Rb2MgAuAs [Cmcm] by DFT (r2SCAN) -> unit-cell volume (Z = 4) 631.6 Å³, volume per atom 31.58 Å³
La2AgO2 [I4/mmm] by DFT (r2SCAN) -> conventional cell volume (Z = 2) 219.8 Å³
Cu2InAlOSe3 [P1] by optB88-vdW+U -> conventional cell volume 163.9 Å³, number of formula units Z 1
ScCu2InO4 [P-3m1] by SevenNet-l3i5+D3(BJ) (machine-learned potential) -> cell volume 106.2 Å³, number of formula units Z 1
zincblende SiSn by GFN1-xTB (tight binding) -> volume of the unit cell 219.8 Å³, number of formula units Z 4, volume per atom 27.48 Å³
KSnPBr2 [P-6m2] by PET-MAD-S 1.6 (machine-learned potential) -> conventional cell volume 158.9 Å³, number of atoms in the cell 5
Ta3Nb2W [Cmmm] by DFT (PBEsol) -> volume of the unit cell (Z = 2) 206.5 Å³
MnCo3Ga4 [P4/mmm] by rVV10 -> cell volume 99.87 Å³, number of formula units Z 1